DFT results

Formula	Symmetry	Theory	Remark	Magnetic moment [μB/formula unit]
MnCl2	#164	LDA	not the ground state	5.00